Calculated properties

SrZrSb [I4/mmm]; DFT (PBEsol); volume of the unit cell (Z = 4): 340.6 Å³
ThCr2Si2-type BaRu₂As₂ [I4/mmm, no. 139]; DFT (PBE); volume of the unit cell (Z = 2): 216.9 Å³
MnFe [P4/mmm, no. 123]; DFT (PBEsol) (remark: doubtful); volume of the unit cell: 20.40 Å³; number of formula units Z: 1
MgSrZnN₂ [I4mm, no. 107]; DFT (PBEsol); volume of the unit cell (Z = 2): 159.6 Å³
PdNiCu3 [C2/c]; MACE-MPA-0 (machine-learned potential); volume of the unit cell: 250.5 Å³; number of atoms in the cell: 20; volume per atom: 12.53 Å³
Hf₂CuH₂ [I4/mmm, no. 139]; DFT (PBEsol); volume of the unit cell (Z = 2): 117.0 Å³
Zn₂GeO₄ [Imma, no. 74]; DFT (PBEsol); volume of the unit cell: 590.3 Å³; number of formula units Z: 8
RbO [Immm, no. 71]; DFT (PBE); volume of the unit cell (8 atoms): 185.9 Å³
InSb₂Te [C2/m, no. 12]; r2SCAN+rVV10; volume of the unit cell (Z = 2): 236.8 Å³
MoWO₆ [P4mm, no. 99]; RPBE (remark: doubtful: it relaxed to a cell whose proportions differ from the given one's by over 8%); volume of the unit cell: 126.3 Å³; number of formula units Z: 1
W₄Ti [R3̄m, no. 166]; DFT (PBEsol); volume of the unit cell (hexagonal axes, Z = 3): 233.7 Å³
LiAg₂NbSe₄ [P4̄2m, no. 111]; vdW-DF3-opt1; volume of the unit cell (Z = 1): 224.5 Å³; volume per atom: 28.07 Å³
TaGe₂ [Pnma, no. 62]; DFT (r2SCAN); volume of the unit cell: 202.1 Å³; number of formula units Z: 4; volume per atom: 16.84 Å³
CdZn3SeTe3 [P4/mmm]; PET-OMat-S (machine-learned potential); volume of the unit cell: 194.4 Å³; number of atoms in the cell: 8
CsAuTeO₅ [Cmcm, no. 63]; DFT (r2SCAN); volume of the unit cell: 601.9 Å³; number of atoms in the cell: 32; volume per atom: 18.81 Å³
CsTmCdTe₃ [Cmcm, no. 63]; r2SCAN+D3; volume of the unit cell (Z = 4): 875.5 Å³